Computed values

Na3BiCl6 (R-3) was studied in r2SCAN+rVV10 shifted to the HSE06 gap, where its RI (long-wavelength limit) equals 1.79, its optical dielectric constant equals 3.21, its refractive index at 589 nm equals 1.84, its long-wavelength refractive-index anisotropy equals 0.042, its birefringence (λ = 589 nm) equals 0.046 and its Abbe number V_d equals 23.
Within r2SCAN+rVV10 shifted to the HSE06 gap, Ag4ICl3 (I-42m) is found to have a RI (long-wavelength limit) of 1.96, an optical dielectric constant of 3.83, a refractive index at 589 nm of 2.04, a long-wavelength refractive-index anisotropy of 0.005, a birefringence (λ = 589 nm) of 0.007 and a direct absorption edge (α = 1 μm⁻¹) of 2.58 eV.
C3H10N10O (P-1) was studied in r2SCAN+rVV10 shifted to the HSE06 gap, where its RI (long-wavelength limit) equals 1.72, its optical dielectric constant equals 2.94, its refractive index at 589 nm equals 1.75, its long-wavelength refractive-index anisotropy equals 0.447, its birefringence (λ = 589 nm) equals 0.498 and its Abbe number V_d equals 29.
YAc(BO3)2 (C2/c) was studied in r2SCAN shifted to the HSE06 gap, where its RI (long-wavelength limit) equals 1.79, its optical dielectric constant equals 3.20, its refractive index at 589 nm equals 1.81, its long-wavelength refractive-index anisotropy equals 0.075, its birefringence (λ = 589 nm) equals 0.079 and its Abbe number V_d equals 62.